BaTi2(P2O7)2 in C2/c
functional: r2SCAN+U
energy separation between the spin-up and spin-down valence band maxima: 2.51 eV
opposite-spin CBM relative to the overall CBM: 0.65 eV

monoclinic TiP₃O₉ in Cc
functional: r2SCAN+U
energy separation between the spin-up and spin-down valence band maxima: 2.88 eV
opposite-spin CBM relative to the overall CBM: 0.66 eV